First-principles data

| crystal | symmetry | functional | result |
|---|---|---|---|
| orthorhombic Se5SnSr2 | P2_12_12 | r2SCAN0 | unit cell volume (Z = 8) 1762 Å³ |
| tetragonal AlFS | P4/nmm | DFT-PBEsol | cell volume V (6 atoms) 79.85 Å³ |
| monoclinic Berthollet's salt | - | r2SCANh | volume of the conventional unit cell 169.6 Å³; number of formula units Z 2 |
| trigonal Ni2Pt7 | P-31m | SevenNet-0 (machine-learned potential) | unit cell volume 133.0 Å³; number of formula units Z 1 |